First-principles data

Q: What does HSE06 give for orthorhombic Hf2ZrNi4Ge2Si2 [Immm]?
A: The cell volume (Z = 2) is 314.6 Å³.

Task: estimate the r²SCAN result for monoclinic UCd2O5 [C2/c].
Answer: unit cell volume 468.5 Å³ and number of atoms in the cell 32

Task: estimate the r2SCAN+rVV10 result for C17H11FN4O3S2 [P-1].
Answer: unit cell volume 823.1 Å³ and number of atoms in the cell 76

Task: estimate the PET-OMat-S (machine-learned potential) result for tetragonal HfTa3WC5 [I4mm].
Answer: unit cell volume 226.0 Å³ and number of atoms in the cell 20